First-principles data

Crystal; Space group; Method; Result
sodium chromium tungsten oxide (NaCrW2O8); #13; r2SCAN+U; "electron effective mass for density of states calculations 3.2 m₀; conduction-band effective DOS at 300 K 1.4e+20 per cm³; energy separation to the next conduction band of the same spin 0.12 eV; effective mass of holes 17 m₀; hole density-of-states effective mass 17 m₀; VB effective density of states at 300 K 1.8e+21 per cm³"
actinium magnesium lead iodide (AcMgPbI); #166; r2SCAN+rVV10; "electron effective mass for density of states calculations 1.2 m₀; conduction-band effective DOS at 300 K 3.2e+19 per cm³; energy separation to the next conduction band 0.21 eV; effective mass of holes 1.5 m₀; hole density-of-states effective mass 2.5 m₀; VB effective density of states at 300 K 1e+20 per cm³"
B8O; Cm; r2SCAN; "electron effective mass for density of states calculations 2.0 m₀; conduction-band effective DOS at 300 K 6.9e+19 per cm³; energy separation to the next conduction band 0.96 eV; effective mass of holes 0.57 m₀; hole density-of-states effective mass 0.59 m₀; VB effective density of states at 300 K 1.1e+19 per cm³"
cesium magnesium hydride (CsMgH3); #166; r2SCAN; "electron effective mass for density of states calculations 0.40 m₀; conduction-band effective DOS at 300 K 6.4e+18 per cm³; energy separation to the next conduction band 1.51 eV; effective mass of holes 1.3 m₀; hole density-of-states effective mass 3.4 m₀; VB effective density of states at 300 K 1.6e+20 per cm³"
silver scandium gallium sulfide (Ag2ScGaS4); #82; r2SCAN; "electron effective mass for density of states calculations 1.1 m₀; conduction-band effective DOS at 300 K 2.8e+19 per cm³; energy separation to the next conduction band 0.60 eV; effective mass of holes 3.3 m₀; hole density-of-states effective mass 6.7 m₀; VB effective density of states at 300 K 4.3e+20 per cm³"
Rb4Y3USe8; R-3m; r2SCAN+rVV10; "electron effective mass for density of states calculations 0.74 m₀; conduction-band effective DOS at 300 K 1.6e+19 per cm³; energy separation to the next conduction band of the same spin 0.00 eV; separation between Ec↑ and Ec↓ 0.12 eV; effective mass of holes 1.7 m₀; hole density-of-states effective mass 2.2 m₀"
zinc manganese tantalum oxide (Zn2MnTaO6); #1; r2SCAN+U; "electron effective mass for density of states calculations 2.5 m₀; conduction-band effective DOS at 300 K 1e+20 per cm³; energy separation to the next conduction band of the same spin 1.62 eV; effective mass of holes 1.8 m₀; hole density-of-states effective mass 2.2 m₀; VB effective density of states at 300 K 8.2e+19 per cm³"
manganese tantalum oxide (MnTaO4); #13; r2SCAN+U; "electron effective mass for density of states calculations 1.7 m₀; conduction-band effective DOS at 300 K 5.4e+19 per cm³; energy separation to the next conduction band of the same spin 0.20 eV; effective mass of holes 1.2 m₀; hole density-of-states effective mass 1.8 m₀; VB effective density of states at 300 K 5.8e+19 per cm³"
C6H6AgN3O5; #2; r2SCAN+rVV10; "electron effective mass for density of states calculations 3.4 m₀; conduction-band effective DOS at 300 K 1.6e+20 per cm³; energy separation to the next conduction band 0.04 eV; hole density-of-states effective mass 18 m₀; VB effective density of states at 300 K 2e+21 per cm³; energy spacing of the two uppermost valence bands 0.33 eV"
CsAlP2TeS6; #5; r2SCAN+rVV10; "electron effective mass for density of states calculations 4.8 m₀; conduction-band effective DOS at 300 K 2.6e+20 per cm³; energy separation to the next conduction band 0.22 eV; effective mass of holes 0.99 m₀; hole density-of-states effective mass 3.6 m₀; VB effective density of states at 300 K 1.7e+20 per cm³"
LaCuMgFeO6; #7; r2SCAN+U; "electron effective mass for density of states calculations 1.3 m₀; conduction-band effective DOS at 300 K 3.5e+19 per cm³; energy separation to the next conduction band of the same spin 0.11 eV; effective mass of holes 2.5 m₀; hole density-of-states effective mass 3.1 m₀; VB effective density of states at 300 K 1.4e+20 per cm³"
ZnMnP2O7; #2; r2SCAN+U; "electron effective mass for density of states calculations 0.46 m₀; conduction-band effective DOS at 300 K 8e+18 per cm³; energy separation to the next conduction band of the same spin 1.05 eV; effective mass of holes 16 m₀; hole density-of-states effective mass 13 m₀; VB effective density of states at 300 K 1.2e+21 per cm³"
La2O2(SO4); I-42m; r2SCAN; "electron effective mass for density of states calculations 2.6 m₀; conduction-band effective DOS at 300 K 1.1e+20 per cm³; energy separation to the next conduction band 0.06 eV; effective mass of holes 2.8 m₀; hole density-of-states effective mass 12 m₀; VB effective density of states at 300 K 1.1e+21 per cm³"
C14H20O5; #4; r2SCAN+rVV10; "electron effective mass for density of states calculations 5.1 m₀; conduction-band effective DOS at 300 K 2.9e+20 per cm³; energy separation to the next conduction band 0.32 eV; effective mass of holes 36 m₀; hole density-of-states effective mass 18 m₀; VB effective density of states at 300 K 2e+21 per cm³"
cesium potassium neptunium oxide (Cs3K2NpO6); #12; r2SCAN; "electron effective mass for density of states calculations 36 m₀; conduction-band effective DOS at 300 K 5.5e+21 per cm³; energy separation to the next conduction band 0.88 eV; effective mass of holes 3.2 m₀; hole density-of-states effective mass 8.7 m₀; VB effective density of states at 300 K 6.5e+20 per cm³"
vacancy-ordered double perovskite Cs2TeCl6; Fm-3m; r2SCAN+rVV10; "electron effective mass for density of states calculations 1.6 m₀; conduction-band effective DOS at 300 K 5.2e+19 per cm³; energy separation to the next conduction band 0.76 eV; effective mass of holes 2.3 m₀; hole density-of-states effective mass 8.7 m₀; VB effective density of states at 300 K 6.4e+20 per cm³"